Calculated properties

r²SCAN gives the 121Sb Mössbauer spectrum of MgCr2Sb2(PO4)4 (space group P-1) a chemical isomer shift of antimony with respect to InSb of -7.85 mm/s, a Sb quadrupole coupling constant of 10.32 mm/s, a Vzz at the Sb nucleus of -23.5 ×10²¹ V/m² and a Sb-site field-gradient asymmetry parameter of 0.28.
r²SCAN predicts that the 121Sb Mössbauer spectrum of TaNi9Sb2 (space group P4/mmm) has a chemical isomer shift of antimony with respect to InSb of 3.20 mm/s, a Sb quadrupole coupling constant of -1.17 mm/s, a Vzz at the Sb nucleus of 2.66 ×10²¹ V/m² and a Sb-site field-gradient asymmetry parameter of 0.00.
r2SCAN+rVV10 predicts that the 121Sb Mössbauer spectrum of YSbOSe2 (space group P4/nmm) has a chemical isomer shift of antimony with respect to InSb of -5.60 mm/s, a Sb quadrupole coupling constant of 5.38 mm/s, a Vzz at the Sb nucleus of -12.3 ×10²¹ V/m² and a Sb-site field-gradient asymmetry parameter of 0.00.
r²SCAN predicts that the 121Sb Mössbauer spectrum of Pd12Sn3Sb (space group P4/mmm) has a chemical isomer shift of antimony with respect to InSb of 0.51 mm/s, a Sb quadrupole coupling constant of -0.79 mm/s, a Vzz at the Sb nucleus of 1.80 ×10²¹ V/m² and a Sb-site field-gradient asymmetry parameter of 0.00.
r2SCAN+rVV10 predicts that the 121Sb Mössbauer spectrum of Rb4SbBr (space group C2/c) has a chemical isomer shift of antimony with respect to InSb of 0.63 mm/s, a Sb quadrupole coupling constant of -2.53 mm/s, a Vzz at the Sb nucleus of 5.78 ×10²¹ V/m² and a Sb-site field-gradient asymmetry parameter of 0.28.
r²SCAN gives the 121Sb Mössbauer spectrum of MgRuSb (space group Pnma) a chemical isomer shift of antimony with respect to InSb of 2.28 mm/s, a Sb quadrupole coupling constant of -7.03 mm/s, a Vzz at the Sb nucleus of 16.0 ×10²¹ V/m² and a Sb-site field-gradient asymmetry parameter of 0.40.
r²SCAN predicts that the 121Sb Mössbauer spectrum of RhSbS (space group Pbca) has a chemical isomer shift of antimony with respect to InSb of -0.20 mm/s, a Sb quadrupole coupling constant of -16.05 mm/s, a Vzz at the Sb nucleus of 36.6 ×10²¹ V/m² and a Sb-site field-gradient asymmetry parameter of 0.10.
r²SCAN gives the 121Sb Mössbauer spectrum of Mg14ZnSb (space group P-6m2) a chemical isomer shift of antimony with respect to InSb of -1.01 mm/s, a Sb quadrupole coupling constant of -3.78 mm/s, a Vzz at the Sb nucleus of 8.62 ×10²¹ V/m² and a Sb-site field-gradient asymmetry parameter of 0.00.